We ran r²SCAN shifted to the HSE06 gap on trigonal Cs2NaCoH6 (P-3m1) and found that its ordinary-ray index of refraction at a wavelength of 589 nm is 1.71 and its refractive index n_c at 589 nm is 1.69. When rhombohedral MgFeTi(PO4)3 (R3c) is calculated with r²SCAN+U shifted to the HSE06 gap, the ordinary-ray index of refraction at a wavelength of 589 nm is 1.83 and the refractive index n_c at 589 nm is 1.82. When tetragonal Fr4PtS (P4/mmm) is calculated with r²SCAN shifted to the HSE06 gap+SOC, the ordinary-ray index of refraction at a wavelength of 589 nm is 2.44 and the refractive index n_c at 589 nm is 2.47. We ran r²SCAN shifted to the HSE06 gap on orthorhombic K2Be3SiAs4 (C222) and found that its refractive index n_a at 589 nm is 3.01, its RI at 589 nm (along b) is 2.76 and its refractive index n_c at 589 nm is 3.01. We ran r²SCAN shifted to the HSE06 gap on PbAlRuO6 (P-31c) and found that its ordinary-ray index of refraction at a wavelength of 589 nm is 3.48 and its refractive index n_c at 589 nm is 3.53. We ran r²SCAN+rVV10 shifted to the HSE06 gap on rhombohedral TlAgIn2Cl8 (R-3) and found that its ordinary-ray index of refraction at a wavelength of 589 nm is 1.90 and its refractive index n_c at 589 nm is 1.89. We ran r²SCAN+U+rVV10 shifted to the HSE06 gap on KYVCl6 (P-31c) and found that its ordinary-ray index of refraction at a wavelength of 589 nm is 1.72 and its refractive index n_c at 589 nm is 1.69. We ran r²SCAN+rVV10 shifted to the HSE06 gap on C36H30Br2MnO2P2 (P1) and found that its index of refraction at 46° to the b-axis for a wavelength of 589 nm is 1.74, its refractive index at 589 nm in a direction 17° from the a axis is 1.80 and its n (λ = 589 nm, E at 24° to c) is 1.82. We ran r²SCAN+rVV10 shifted to the HSE06 gap on triclinic C23H27N3O3S (P1) and found that its refractive index at 589 nm in a direction 33° from the a axis is 1.77, its n (λ = 589 nm, E at 56° to c) is 1.77 and its index of refraction at 22° to the b-axis for a wavelength of 589 nm is 5.59. We ran r²SCAN+U shifted to the HSE06 gap on triclinic KMnHP3O10 (P-1) and found that its index of refraction at 28° to the b-axis for a wavelength of 589 nm is 1.58, its refractive index at 589 nm in a direction 48° from the a axis is 1.65 and its n (λ = 589 nm, E at 24° to c) is 1.72. When KCrP2O5S2 (C2) is calculated with r²SCAN shifted to the HSE06 gap, the n (λ = 589 nm, E at 35° to c) is 1.73, the RI at 589 nm (along b) is 1.75 and the refractive index at 589 nm in a direction 45° from the a axis is 1.87. We ran r²SCAN shifted to the HSE06 gap on hexagonal RbSc(SeO3)2 (P63mc) and found that its ordinary-ray index of refraction at a wavelength of 589 nm is 1.85 and its refractive index n_c at 589 nm is 1.68. We ran r²SCAN+rVV10 shifted to the HSE06 gap on orthorhombic RbAgCl2 (Cmcm) and found that its refractive index n_a at 589 nm is 1.78, its RI at 589 nm (along b) is 1.79 and its refractive index n_c at 589 nm is 1.74. When tetragonal MnTaWO6 (P42nm) is calculated with r²SCAN+U shifted to the HSE06 gap, the ordinary-ray index of refraction at a wavelength of 589 nm is 3.06 and the refractive index n_c at 589 nm is 2.55. When orthorhombic Sr2BiAlS5 (Cmc21) is calculated with r²SCAN shifted to the HSE06 gap+SOC, the refractive index n_a at 589 nm is 2.87, the RI at 589 nm (along b) is 2.75 and the refractive index n_c at 589 nm is 2.76. When orthorhombic SrTeS3 (Pna21) is calculated with r²SCAN+rVV10 shifted to the HSE06 gap, the refractive index n_a at 589 nm is 3.12, the RI at 589 nm (along b) is 3.11 and the refractive index n_c at 589 nm is 3.01. When trigonal Rb2Pb2BiSb (P3m1) is calculated with r²SCAN+rVV10 shifted to the HSE06 gap, the ordinary-ray index of refraction at a wavelength of 589 nm is 4.01 and the refractive index n_c at 589 nm is 2.83. We ran r²SCAN+U shifted to the HSE06 gap on HgNi2TeO6 (R3) and found that its ordinary-ray index of refraction at a wavelength of 589 nm is 2.26 and its refractive index n_c at 589 nm is 2.19. We ran r²SCAN shifted to the HSE06 gap on monoclinic BaSr2TeO6 (P21/c) and found that its refractive index n for 589 nm light polarised almost normal to the a–b plane is 1.84, its refractive index at 589 nm in a direction 3° from the a axis is 1.86 and its RI at 589 nm (along b) is 1.87. We ran r²SCAN+rVV10 shifted to the HSE06 gap on BaYAgSe3 (Cmcm) and found that its refractive index n_a at 589 nm is 2.80, its RI at 589 nm (along b) is 2.72 and its refractive index n_c at 589 nm is 2.76. We ran r²SCAN shifted to the HSE06 gap on triclinic NbO2F (niobium dioxyfluoride) (P-1) and found that its index of refraction at 45° to the b-axis for a wavelength of 589 nm is 1.75, its refractive index at 589 nm in a direction 37° from the a axis is 2.18 and its index of refraction at 46° to the b-axis for a wavelength of 589 nm is 2.32. When trigonal NiGeF6 (P-31c) is calculated with r²SCAN+U shifted to the HSE06 gap, the ordinary-ray index of refraction at a wavelength of 589 nm is 1.51 and the refractive index n_c at 589 nm is 1.52. We ran r²SCAN shifted to the HSE06 gap on Ca2ZnWN4 (Pmn21) and found that its refractive index n_a at 589 nm is 2.48, its RI at 589 nm (along b) is 2.36 and its refractive index n_c at 589 nm is 2.40. We ran r²SCAN+rVV10 shifted to the HSE06 gap on orthorhombic Au2O(SeO3)2 (Pba2) and found that its refractive index n_a at 589 nm is 2.37, its RI at 589 nm (along b) is 2.39 and its refractive index n_c at 589 nm is 2.11.